First-principles data

[r²SCAN] Ti2SnB2 [P-6m2, No. 187]: unit cell volume (Z = 1) = 63.95 Å³
[SevenNet-0 (machine-learned potential)] rock-salt YO: unit cell volume = 114.9 Å³, number of atoms in the cell = 8
[PET-OMAD-S (machine-learned potential)] Sr2BN2Cl [R-3m, No. 166]: volume of the unit cell (hexagonal axes, Z = 3) = 363.0 Å³
[r2SCAN+U] Lu2V2O7 [P-1, No. 2]: conventional cell volume = 306.9 Å³, number of atoms in the cell = 22
[HSE06] TaAu5 [P4/mmm]: conventional cell volume = 104.9 Å³, number of formula units Z = 1
[PBEsol] Ni5O8 [F-43m]: volume of the conventional unit cell (52 atoms) = 505.4 Å³
[r2SCAN+U] delafossite CuGaO2 [R-3m, No. 166]: volume of the conventional unit cell (hexagonal axes, 12 atoms) = 131.0 Å³, volume per atom = 10.92 Å³
[PET-OMat-S+D3(BJ) (machine-learned potential)] W2MoSi6 [C222]: unit cell volume = 236.6 Å³, number of formula units Z = 2
[SOGGA] Co2PtPd [Pmmm, No. 47]: conventional cell volume (4 atoms) = 50.66 Å³, volume per atom = 12.67 Å³
[r²SCAN] Ba2NiCoO5 [I41md]: cell volume V = 565.9 Å³, number of atoms in the cell = 36
[PET-OMat-S (machine-learned potential)] CsRbPtCl4Br2 [I-4m2]: volume of the unit cell = 594.6 Å³, number of formula units Z = 2, volume per atom = 33.04 Å³
[BEEF-vdW] Ru2AuGa4 [I4/mmm, No. 139]: unit cell volume (Z = 2) = 231.7 Å³
[MACE-MPA-0 (machine-learned potential)] La6SbBi5 [C2/m, No. 12]: unit cell volume = 884.8 Å³, number of formula units Z = 2
[r²SCAN] Ca2IrPdZn [Imm2]: unit-cell volume = 205.8 Å³, number of formula units Z = 2, volume per atom = 20.58 Å³
[PBE] ordered Hf0.25Zr0.75O2 [C222, No. 21]: conventional cell volume (24 atoms) = 348.2 Å³, volume per atom = 14.51 Å³
[SCAN+rVV10] alamosite (PbSiO3): volume of the conventional unit cell (Z = 12) = 874.0 Å³
[vdW-DF3-opt2] ZrTiSe4 [P2/m]: unit cell volume = 139.1 Å³, number of formula units Z = 1
[LDA] ScTe [Fm-3m, No. 225]: unit cell volume (8 atoms) = 190.6 Å³
[r2SCAN+rVV10] MgAl2SiN4 [Pmn2_1, No. 31]: cell volume = 167.4 Å³, number of formula units Z = 2
[MACE-MPA-0 (machine-learned potential)] LiHfPtAl [F-43m, No. 216]: unit cell volume = 248.8 Å³, number of atoms in the cell = 16
[MACE-MPA-0+D3(BJ) (machine-learned potential)] Ga2Si4O11 [P-1]: unit cell volume (17 atoms) = 234.6 Å³, volume per atom = 13.80 Å³
[r2SCAN+U+rVV10] LiCr3Cl8 [R-3m, No. 166]: cell volume V (hexagonal axes, Z = 3) = 763.6 Å³
[r2SCAN+D3(BJ)] C18H4Cl4N4S4 [P-1, No. 2]: unit cell volume (34 atoms) = 459.0 Å³, volume per atom = 13.50 Å³
[r²SCAN] LiNdO2 [I-4m2, No. 119]: cell volume (Z = 4) = 198.9 Å³